Calculated properties

- Sc3Pd4Al4 (Immm): r²SCAN enthalpy of formation -0.81 eV/atom
- Hf6Fe5Ni (Immm): PBEsol enthalpy of formation -0.34 eV/atom
- Sr₃Al₂O₆ (#139): vdW-DF-cx enthalpy of formation -3.21 eV/atom; vs measured: Sr3Al2O6 (Pa-3): formation enthalpy -3.3398 eV/atom (298 K)
- Ag₂CdSiTe₄ (#82): HSE06+D3 enthalpy of formation -0.18 eV/atom